Simulation summary

Crystal; Theory; Remark; Result
I41/amd NbBO4(100) on Fm-3m KH(110); r²SCAN+rVV10 with HSE06 band edges; -; "valence band lineup (NbBO4 measured from KH) -0.79 eV; conduction band lineup (NbBO4 measured from KH) -0.99 eV"
Dy2O2Te(103)/InP(110); r²SCAN+rVV10 with HSE06 band edges; 4f levels left out; "valence band lineup (Dy2O2Te measured from InP) 0.190 eV; conduction band lineup (Dy2O2Te measured from InP) 0.475 eV"
MoSe2(0001)/ε-GaSe(0001); r²SCAN+rVV10 with HSE06 band edges; -; "valence band lineup (MoSe2 measured from GaSe) 0.151 eV; conduction band lineup (MoSe2 measured from GaSe) -0.228 eV"
ZnGeAs2(101)/hexagonal MoS2(0001); r²SCAN+rVV10 with HSE06 band edges; -; "valence band lineup (ZnGeAs2 measured from MoS2) 0.72 eV; conduction band lineup (ZnGeAs2 measured from MoS2) 0.29 eV"
F-43m GaN(110) on Pnma SnSe(100); r²SCAN+rVV10 with HSE06 band edges; -; "valence band lineup (GaN measured from SnSe) -1.48 eV; conduction band lineup (GaN measured from SnSe) 0.54 eV"
c-BN(110)/hexagonal GaN(11-20); r²SCAN+rVV10 with HSE06 band edges; -; "valence band lineup (BN measured from GaN) -0.875 eV; conduction band lineup (BN measured from GaN) 1.72 eV"
CsPbCl3(100)/NaCl(100); r²SCAN+rVV10 with HSE06 band edges; -; "valence band lineup (CsPbCl3 measured from NaCl) 2.72 eV; conduction band lineup (CsPbCl3 measured from NaCl) -2.41 eV"
AgAlS2(101)/MgF2(110); r²SCAN+rVV10 with HSE06 band edges; -; "valence band lineup (AgAlS2 measured from MgF2) 5.15 eV; conduction band lineup (AgAlS2 measured from MgF2) -1.28 eV"
Fd-3m Y2Ti2O7(110) on P-3m1 Ba3MgNb2O9(11-20); r²SCAN+rVV10 with HSE06 band edges; -; "valence band lineup (Y2Ti2O7 measured from Ba3MgNb2O9) -0.17 eV; conduction band lineup (Y2Ti2O7 measured from Ba3MgNb2O9) 0.07 eV"
Ag2SiO3(001)/Li3Sb(100); r²SCAN+rVV10 with HSE06 band edges; -; "valence band lineup (Ag2SiO3 measured from Li3Sb) -1.67 eV; conduction band lineup (Ag2SiO3 measured from Li3Sb) -0.680 eV"
c-BN(110)/CuGaS2(110); r²SCAN+rVV10 with HSE06 band edges; -; "valence band lineup (BN measured from CuGaS2) -1.73 eV; conduction band lineup (BN measured from CuGaS2) 1.88 eV"
AgAlSe2(103)/CuAlTe2(103), fit 3; r²SCAN+rVV10; not checked against measurements; "valence band lineup (AgAlSe2 measured from CuAlTe2) -1.05 eV; conduction band lineup (AgAlSe2 measured from CuAlTe2) -0.84 eV"
Ca2Sn(001)/Si3Ge(110) [diamond structure (100)]; r²SCAN+rVV10 with HSE06 band edges; -; "valence band lineup (Ca2Sn measured from Si3Ge) 0.333 eV; conduction band lineup (Ca2Sn measured from Si3Ge) -0.112 eV"
Fm-3m RbCl(110) on P-3m1 ZrS2(0001), fit 2; r²SCAN+rVV10 with HSE06 band edges; -; "valence band lineup (RbCl measured from ZrS2) -0.344 eV; conduction band lineup (RbCl measured from ZrS2) 4.28 eV"
P4/nmm LaCuOS(001) on Imma Zn2SnO4(001) [spinel (100)]; r²SCAN+rVV10 with HSE06 band edges; -; "valence band lineup (LaCuOS measured from Zn2SnO4) 1.82 eV; conduction band lineup (LaCuOS measured from Zn2SnO4) 1.86 eV"
Ga2AsP(100) [zincblende (110)]/LuN(100); r²SCAN+rVV10 with HSE06 band edges; -; "valence band lineup (Ga2AsP measured from LuN) -0.119 eV; conduction band lineup (Ga2AsP measured from LuN) 0.577 eV"
ZnIn2Se4(100)/AlP(110); r²SCAN+rVV10 with HSE06 band edges; -; "valence band lineup (ZnIn2Se4 measured from AlP) 0.24 eV; conduction band lineup (ZnIn2Se4 measured from AlP) -0.20 eV"
F-43m LiZnN(110) on F-43m ScNiBi(110); r²SCAN+rVV10 with HSE06 band edges; -; "valence band lineup (LiZnN measured from ScNiBi) -1.70 eV; conduction band lineup (LiZnN measured from ScNiBi) 0.00 eV"
I-42d AgInS2(101) on Pn-3m Cu2O(110); r²SCAN+rVV10 with HSE06 band edges; -; "valence band lineup (AgInS2 measured from Cu2O) -0.574 eV; conduction band lineup (AgInS2 measured from Cu2O) -1.07 eV"
Rb2HgO2(101)/monoclinic BiVO4(11-1), fit 2; r²SCAN+rVV10 with HSE06 band edges; -; "valence band lineup (Rb2HgO2 measured from BiVO4) 0.360 eV; conduction band lineup (Rb2HgO2 measured from BiVO4) 0.614 eV"
Ag2O3(110)/CaBr2(100); r²SCAN+rVV10 with HSE06 band edges; -; "valence band lineup (Ag2O3 measured from CaBr2) 0.28 eV; conduction band lineup (Ag2O3 measured from CaBr2) -3.90 eV"
IrAs3(100)/Si(100); r²SCAN+rVV10 with HSE06 band edges; -; "valence band lineup (IrAs3 measured from Si) 0.877 eV; conduction band lineup (IrAs3 measured from Si) 0.489 eV"
Li2PdO2(001)/BaSnO3(100); r²SCAN+rVV10 with HSE06 band edges; -; "valence band lineup (Li2PdO2 measured from BaSnO3) 1.47 eV; conduction band lineup (Li2PdO2 measured from BaSnO3) 2.13 eV"
SrTiO3(110)/monoclinic Al2O3(100); r²SCAN+rVV10 with HSE06 band edges; -; "valence band lineup (SrTiO3 measured from Al2O3) -0.40 eV; conduction band lineup (SrTiO3 measured from Al2O3) -3.70 eV"